formula; space group; method; result
Hg2MoO2F4; P1, #1; r²SCAN+rVV10; "volume of the unit cell 141.3 Å³; number of atoms in the cell 9"
YV6Ge6; Immm; r²SCAN; conventional cell volume (26 atoms) 398.6 Å³
Sn3C; R-3m, #166; GGA-PBEsol; cell volume (hexagonal axes, Z = 3) 247.2 Å³
FeCoTe2; Imm2, #44; PET-OMat-S (machine-learned potential); "cell volume V 289.8 Å³; number of atoms in the cell 16"
Ni2Si; P4/nmm, #129; r²SCAN; unit cell volume (Z = 2) 67.44 Å³
YAgSe2; C2/m, #12; r²SCAN; cell volume (Z = 4) 419.4 Å³
8H-SiC; P6_3mc, #186; PET-MAD-S 1.6 (machine-learned potential); cell volume V (Z = 8) 165.6 Å³
CeB2C2; P4/mbm, #127; r²SCAN; "conventional cell volume 110.9 Å³; number of formula units Z 2"
ScNi; Cmcm, #63; r²SCAN; "unit cell volume (8 atoms) 130.5 Å³; volume per atom 16.31 Å³"
Sc3AuAl2; P4/mmm, #123; r²SCAN; unit cell volume (6 atoms) 116.0 Å³
Rb5ICl4; C2/m; r²SCAN+rVV10; "unit cell volume 750.6 Å³; number of formula units Z 2"
RhCuAl4; P4/mmm, #123; GGA-PBEsol; "cell volume V 97.73 Å³; number of atoms in the cell 6; volume per atom 16.29 Å³"
PtAg2CuAl4; P3m1, #156; SevenNet-0 (machine-learned potential); "cell volume (Z = 1) 129.9 Å³; volume per atom 16.24 Å³"
Fr2WOCl5; I4mm; r²SCAN+rVV10; "conventional cell volume (Z = 2) 533.4 Å³; volume per atom 29.63 Å³"
Rb2K5Br7; Immm, #71; r²SCAN; volume of the unit cell (Z = 4) 2259 Å³
MgBe3Se4; I-42m, #121; r²SCAN; "unit cell volume (16 atoms) 308.2 Å³; volume per atom 19.26 Å³"
HfPt5Sn; P4/mmm, #123; DFT-LDA; "conventional cell volume (7 atoms) 118.0 Å³; volume per atom 16.86 Å³"
TlGaTi2S6; Pmm2, #25; GGA-PBEsol; "volume of the conventional unit cell 240.6 Å³; number of formula units Z 1"
Tl3SeO3F3; R3m, #160; GGA-PBEsol; volume of the conventional unit cell (hexagonal axes, 30 atoms) 516.5 Å³
Na3Mn4Pd8O24; C2/m, #12; r²SCAN+U; "volume of the unit cell 1058 Å³; number of atoms in the cell 78"
La2YScO6; R3; LAK; "cell volume (hexagonal axes) 468.6 Å³; number of formula units Z 3"
BiPO4; I41/a; CHGNet 0.3.0 (machine-learned potential); unit cell volume (Z = 4) 290.1 Å³
Li9AgCd2; P-3m1; r²SCAN+rVV10; volume of the unit cell (Z = 1) 211.0 Å³
h-MgO; -; GGA-PBEsol; "conventional cell volume 44.34 Å³; number of atoms in the cell 4"